{"compound": "rhombohedral uranium(III) nitride (UN)", "space_group": "R-3m, no. 166", "method": "time-dependent LDA", "main EELS peak energy (TDDFT) [eV]": 34.7}
{"compound": "tetragonal ordered In0.25Ga0.75Sb", "space_group": "P-4m2, no. 115", "method": "DFT-PBEsol", "modulus of rigidity (Hill average) [GPa]": 25.86, "Hill-averaged Young's modulus [GPa]": 65.95, "second-order elastic constant C11 [GPa]": 86.27, "second-order elastic constant C12 [GPa]": 23.50, "second-order elastic constant C13 [GPa]": 36.55, "second-order elastic constant C33 [GPa]": 74.15}
{"compound": "orthorhombic MgNiSn", "space_group": "Pnma, no. 62", "method": "DFT-r2SCAN", "V/N [Å³/atom]": 17.6}
{"compound": "monoclinic Ca2Mn3O8", "space_group": "C2/m, no. 12", "method": "DFT-r2SCAN", "formation energy from the elements [eV atom⁻¹]": -2.52}